First-principles data

| crystal | space group | functional | result |
|---|---|---|---|
| V₆RuGa | P4/mmm | DFT-r2SCAN | crystal density 7.41 g/cm³; energy relative to competing phases 78 meV atom⁻¹; cohesive energy 4.88 eV per atom; total DOS at the Fermi energy 0.73 per eV per atom |
| Ti₄Mn₄Al | Pmma | DFT-PBEsol | crystal density 6.19 g/cm³; energy relative to competing phases 57 meV atom⁻¹; total DOS at the Fermi energy 0.86 per eV per atom |
| Mg₂SiSe₄ | Pnma | r²SCAN+rVV10 | crystal density 4.03 g/cm³; energy relative to competing phases -26 meV atom⁻¹; cohesive energy 3.84 eV per atom |
| YHfRu2 | P4/mmm | DFT-r2SCAN | crystal density 10.76 g/cm³; energy relative to competing phases 6 meV atom⁻¹; cohesive energy 6.37 eV per atom; total DOS at the Fermi energy 0.38 per eV per atom |